Task: estimate the harmonic phonons (r2SCAN+U, with PBE+U's Born charges) result for NiMnF6 in R-3.
Answer: ⟨ω_ph⟩ (r2SCAN+U) 327 cm⁻¹, highest r2SCAN+U phonon frequency 711 cm⁻¹, zero-point vibrational energy (ZPVE) calculated with r2SCAN+U 60.9 meV per atom and harmonic lattice specific heat at T = 298 K at the r²SCAN+U level 159.2 J/(mol K)

Task: estimate the harmonic phonons (r2SCAN+U, with PBEsol+U's Born charges) result for Li6NiCo2O6F3 in P-1.
Answer: ⟨ω_ph⟩ (r2SCAN+U) 389 cm⁻¹, highest r2SCAN+U phonon frequency 693 cm⁻¹, zero-point vibrational energy (ZPVE) calculated with r2SCAN+U 72.3 meV per atom and harmonic lattice specific heat at T = 298 K at the r²SCAN+U level 333 J/(mol K)

Task: estimate the harmonic phonons (r2SCAN+U, with PBE+U's Born charges) result for wurtzite MnO in P63mc.
Answer: ⟨ω_ph⟩ (r2SCAN+U) 294 cm⁻¹, highest r2SCAN+U phonon frequency 548 cm⁻¹, zero-point vibrational energy (ZPVE) calculated with r2SCAN+U 54.8 meV per atom and harmonic lattice specific heat at T = 298 K at the r²SCAN+U level 41.0 J/(mol K)
In the lab, MnO (manganosite, Fm-3m) shows a heat capacity of 45.44 J/(mol K) (298 K).

Q: What does harmonic phonons (r2SCAN+U, with PBE+U's Born charges) give for Ba2CoWO6 in Fm-3m?
A: The ⟨ω_ph⟩ (r2SCAN+U) is 305 cm⁻¹, the highest r2SCAN+U phonon frequency is 812 cm⁻¹, the zero-point vibrational energy (ZPVE) calculated with r2SCAN+U is 56.7 meV per atom and the harmonic lattice specific heat at T = 298 K at the r²SCAN+U level is 203 J/(mol K).